First-principles data

rhombohedral InS (space group #160), gap: HSE06, wavelength: 1550, height: 310
functional: an index that was given by hand
remark: with an index that was given by hand
minimum waveguide pitch (two guides, λ = 1550 nm): 1077 nm
n_max at 1550 nm: 3.28